First-principles data

Q: What does r2SCAN meta-GGA give for half-Heusler BiPdSc (element: Pd)?
A: The average screening contribution to the Pd 3d5/2 shift is 0.99 eV.